Compound  Space group  Method  Remark  Result
Li₂CuTaSe₂S₂  Fmm2, No. 42  r2SCAN meta-GGA  -  unit cell volume (32 atoms) 703.1 Å³
scandium nickel antimonide Sc₆NiSb₂  P6̄2m, No. 189  r2SCAN meta-GGA  -  unit cell volume (Z = 1) 197.7 Å³
L12 Ni3Ge  Pm-3m  r2SCAN meta-GGA  -  unit-cell volume 44.09 Å³; number of atoms in the cell 4
Pt₅Ni₄ intermetallic  C2/m, No. 12  PET-OMat-S (machine-learned potential)  -  cell volume 245.6 Å³; number of atoms in the cell 18
NaPb₃ intermetallic  P4/mmm, No. 123  r2SCAN meta-GGA  -  volume of the conventional unit cell 116.9 Å³; number of formula units Z 1; volume per atom 29.22 Å³
thallium tungsten molybdenum oxide Tl₄WMoO₈  P1, No. 1  r2SCAN+rVV10  -  cell volume (14 atoms) 261.8 Å³
Zr₈C₃N₄  I4/mmm, No. 139  r2SCAN meta-GGA  -  unit cell volume (Z = 2) 399.6 Å³
bunsenite (nickel monoxide)  -  revPBE+D3  D3 may have made this false  volume of the unit cell (Z = 4) 72.96 Å³; volume per atom 9.120 Å³
NaSr3SiS3  P-1  r2SCAN meta-GGA  -  cell volume (Z = 8) 1721 Å³
Hf₃S₅Se  Cm, No. 8  rVV10  -  cell volume V (Z = 2) 419.2 Å³
Cr2TiO5  C2/c  HSE06 hybrid DFT  -  cell volume V (Z = 4) 323.2 Å³
NiCuIn₄ intermetallic  P4/mmm, No. 123  HSE06 hybrid DFT  -  conventional cell volume 121.8 Å³; number of formula units Z 1; volume per atom 20.31 Å³
barium calcium oxide BaCa₅O₆  C2/m, No. 12  rigid-ion Morse (force field)  -  volume of the unit cell (24 atoms) 352.7 Å³
rock-salt scandium(III) nitride  -  LAK  -  unit cell volume (Z = 4) 92.96 Å³
Ag2PdO2  C2/m  HSE06 hybrid DFT  -  cell volume (10 atoms) 137.5 Å³
vanadium molybdenum germanide VMo₅Ge₂  P4̄m2, No. 115  r2SCAN+SOC  -  volume of the conventional unit cell (Z = 1) 117.7 Å³; volume per atom 14.72 Å³
Cd₄SSeTe₂  I4̄2m, No. 121  Stillinger-Weber (force field)  -  unit cell volume 478.9 Å³; number of formula units Z 2
strontium gallium nitride SrGaN  P4/nmm, No. 129  rev-vdW-DF2  -  conventional cell volume (6 atoms) 112.0 Å³
In2AlBN4  R3m  PET-OMAD-S (machine-learned potential)  -  unit cell volume (hexagonal axes, Z = 3) 282.6 Å³
PbSi₂CGe₂  Imm2, No. 44  r2SCAN meta-GGA  -  conventional cell volume (Z = 2) 261.0 Å³; volume per atom 21.75 Å³
Ga₂AlAsSb₂  P3m1, No. 156  r2SCAN meta-GGA  -  cell volume V (Z = 1) 162.3 Å³
B2NAs  P3m1  DFT (PBEsol)  -  volume of the conventional unit cell (4 atoms) 38.71 Å³; volume per atom 9.678 Å³
aluminum chromium tungsten oxide AlCrW₂O₈  P2/c, No. 13  r2SCAN+U  -  cell volume (24 atoms) 246.7 Å³; volume per atom 10.28 Å³
strontium zirconium oxide Sr₂Zr₃O₈  C2/m, No. 12  rigid-ion Morse (force field)  -  volume of the conventional unit cell 413.5 Å³; number of atoms in the cell 26
PdAu₂Sn₄ intermetallic  C2/m, No. 12  MACE-MPA-0 (machine-learned potential)  -  unit cell volume 333.4 Å³; number of atoms in the cell 14
NiPd₅Ag₂ intermetallic  P2/m, No. 10  HSE06 hybrid DFT  -  cell volume V (8 atoms) 122.6 Å³
Fe₂SiP  Pmn2₁, No. 31  r2SCAN meta-GGA  -  volume of the conventional unit cell (Z = 2) 92.56 Å³
SbGaSe₂Te  R3m, No. 160  PBE+D3(BJ)  -  volume of the conventional unit cell (hexagonal axes, Z = 3) 383.4 Å³; volume per atom 25.56 Å³
Mg₂MoTe₂Cl₄  P3m1, No. 156  r2SCAN+rVV10  -  conventional cell volume (9 atoms) 212.3 Å³
Na₃ClBr₂  P3̄m1, No. 164  SCAN  -  volume of the conventional unit cell 147.2 Å³; number of atoms in the cell 6
copper molybdenum oxide CuMoO₂  R3̄m, No. 166  r2SCAN+U  -  unit cell volume (hexagonal axes, Z = 3) 156.5 Å³
strontium iron tin oxide Sr₃Fe₂SnO₉  P3̄m1, No. 164  DFT (PBEsol)  -  unit-cell volume (Z = 1) 176.3 Å³; volume per atom 11.76 Å³